Simulation summary

| compound | space group | theory | remark | result |
|---|---|---|---|---|
| ErScZr2Ru4 | P4mm | DFT-r2SCAN | 4f moments left out | net magnetic moment 0.00 μB per atom |
| AsP$_2$BrO$_8$ | C2/m, monoclinic | r²SCAN shifted to the HSE06 gap | - | onset of direct absorption at 1 per μm 3.57 eV; calculated onset above band gap 0.55 eV; onset of direct absorption at 10 per μm 5.43 eV; direct absorption at 589 nm 0.00 per μm; efficiency of an ideal solar cell 0.5 μm thick by direct absorption 1.3 % |
| BaCaGa₄O₈ | Imm2, orthorhombic | DFT-r2SCAN | - | rms displacement at 298 K (Ba, a) 0.088 Å; rms displacement at 298 K (Ba, b) 0.092 Å; rms displacement at 298 K (Ba, c) 0.117 Å; rms displacement at 298 K (Ca, a) 0.092 Å; rms displacement at 298 K (Ca, b) 0.085 Å; rms displacement at 298 K (Ca, c) 0.087 Å |
| NiRu$_3$Zr$_2$Ge$_3$ | Amm2, orthorhombic | DFT-r2SCAN | - | formation energy -0.53 eV per atom |
| NiMg$_{14}$CaO$_{16}$ | P4/mmm, tetragonal | DFT-r2SCAN | - | mean field temperature 231 K; Curie Weiss temperature -217 K; magnon bandwidth 64 meV; fastest magnon speed 41 km/s |
| ZnCdSr$_2$O$_2$S$_2$ | P3m1, trigonal | DFT-r2SCAN | - | rms displacement along one axis at 298 K (Sr) 0.097 Å; rms displacement along one axis at 298 K (Cd) 0.111 Å; rms displacement along one axis at 298 K (Zn) 0.105 Å; rms displacement along one axis at 298 K (O) 0.098 Å; rms displacement along one axis at 298 K (S) 0.099 Å |
| Sc$_6$As$_2$TeSe$_3$ | C2/m, monoclinic | DFT-r2SCAN | - | mean interband ε2 from 800 to 2500 nm 18 |
| Mg$_2$CaSe$_3$ | Immm, orthorhombic | DFT-HSE06 | - | calculated band gap 3.13 eV |